First-principles data

According to r²SCAN+rVV10 with HSE06 band edges, Re(0001) in contact with wolframite-type MgWO4(−111) has a Schottky barrier height for electrons of 0.94 eV.

At the r²SCAN+rVV10 with HSE06 band edges level, FePt(100) on InN(10-10) (remark: this method failed a lab check: a barrier's change between two metals on one substrate) shows a Schottky barrier height for electrons of -0.46 eV and a Schottky barrier height for holes of 1.15 eV.